DFT results

Calculations on LaAuS2 (Pc) with r²SCAN+rVV10 yield an elastic modulus c11 of 66.2 GPa, an elastic modulus c12 of 23.5 GPa, an elastic modulus c13 of 29.3 GPa, an elastic modulus c22 of 41.3 GPa, an elastic modulus c23 of 31.7 GPa and an elastic modulus c33 of 74.2 GPa.
With DFT (r2SCAN), we obtain for silver zinc fluoride (AgZnF5) (P-1) an elastic modulus c11 of 31.2 GPa, an elastic modulus c12 of 18.2 GPa, an elastic modulus c13 of 13.4 GPa, an elastic modulus c22 of 83.8 GPa, an elastic modulus c23 of 30.8 GPa and an elastic modulus c33 of 51.9 GPa.
Calculations on barium strontium uranium oxide (Ba3SrU2O9) (C2) with r²SCAN+U yield an elastic modulus c44 of 49.4 GPa, an elastic modulus c55 of 44.1 GPa, an elastic modulus c66 of 40.3 GPa, an elastic modulus c15 of -4.7 GPa, an elastic modulus c25 of -5.7 GPa and an elastic modulus c35 of -1.5 GPa.
With DFT (r2SCAN), we obtain for intermetallic V6Cr2Ga (C2/m) an elastic modulus c44 of 74.3 GPa, an elastic modulus c55 of 62.9 GPa, an elastic modulus c66 of 66.6 GPa, an elastic modulus c15 of -0.2 GPa, an elastic modulus c25 of 5.9 GPa and an elastic modulus c35 of 21.1 GPa.
With DFT (r2SCAN), we obtain for intermetallic Mg5PdGa4 (P4/mmm) an elastic modulus c11 of 72.9 GPa, an elastic modulus c12 of 53.4 GPa, an elastic modulus c13 of 57.5 GPa, an elastic modulus c33 of 62.3 GPa, an elastic modulus c44 of 31.6 GPa and an elastic modulus c66 of 35.6 GPa.
With DFT (r2SCAN), we obtain for 6-MnP4 an elastic modulus c11 of 342 GPa, an elastic modulus c12 of 84.4 GPa, an elastic modulus c13 of 40.2 GPa, an elastic modulus c22 of 313 GPa, an elastic modulus c23 of 43.4 GPa and an elastic modulus c33 of 313 GPa.
Calculations on CaB3O6H (Pna2_1) with DFT (r2SCAN) yield an elastic modulus c11 of 197 GPa, an elastic modulus c12 of 80.4 GPa, an elastic modulus c13 of 61.8 GPa, an elastic modulus c22 of 155 GPa, an elastic modulus c23 of 62.8 GPa and an elastic modulus c33 of 192 GPa.
Calculations on zinc scandium aluminum oxide (ZnScAlO4) (Imma) with DFT (r2SCAN) yield an elastic modulus c11 of 303 GPa, an elastic modulus c12 of 83.7 GPa, an elastic modulus c13 of 134 GPa, an elastic modulus c22 of 324 GPa, an elastic modulus c23 of 146 GPa and an elastic modulus c33 of 273 GPa.
With DFT (r2SCAN), we obtain for strontium silver rhodium fluoride (SrAg2RhF8) (P2/m) an elastic modulus c11 of 65.7 GPa, an elastic modulus c12 of 50.7 GPa, an elastic modulus c13 of 36.0 GPa, an elastic modulus c22 of 120 GPa, an elastic modulus c23 of 45.6 GPa and an elastic modulus c33 of 87.8 GPa.
With DFT (r2SCAN), we obtain for Ag2CuAsS4 (I-4) an elastic modulus c16 of -1.7 GPa.
With DFT (r2SCAN), we obtain for strontium manganese ruthenium phosphide (SrMnRuP2) (I-4m2) an elastic modulus c11 of 165 GPa, an elastic modulus c12 of 52.2 GPa, an elastic modulus c13 of 56.3 GPa, an elastic modulus c33 of 90.6 GPa, an elastic modulus c44 of 35.2 GPa and an elastic modulus c66 of 67.3 GPa.
With DFT (r2SCAN), we obtain for intermetallic LaNiPt2Al4 (R-3m) an elastic modulus c11 of 226 GPa, an elastic modulus c12 of 97.2 GPa, an elastic modulus c13 of 62.3 GPa, an elastic modulus c33 of 145 GPa, an elastic modulus c44 of 40.2 GPa and an elastic modulus c14 of -34.6 GPa.